First-principles data

crystal	space group	theory	remark	magnetic moment [μB per atom]
Tl₂AgAuCl₄	P4₂/mcm	r2SCAN+rVV10	-	0.00
ErNiSn	P6̄2m	GGA-PBE	4f moments left out	0.00
LiBrCl2	R-3m	r2SCAN meta-GGA	-	0.00
Sr₇Sb₄	C2/m	r2SCAN meta-GGA	-	0.00